Gd₃Si₅/silicon(001), with C segregation by r2SCAN with HSE06 band edges (remark: this method failed its lab check; 4f levels left out) -> φBn 0.39 eV, φBp 0.72 eV